First-principles data

When Zn3Pd2Y2 (space group C2/m) is calculated with r²SCAN, the EFG Vzz (Y) is -3.59 ×10²¹ V/m², the (Vxx − Vyy)/Vzz at the Y site is 0.24, the EFG Vzz (Pd) is 11.4 ×10²¹ V/m², the (Vxx − Vyy)/Vzz at the Pd site is 0.29, the magnitude of e²qQ/h at the Pd site is 182 MHz and the highest pure quadrupole resonance frequency of palladium is 53.7 MHz.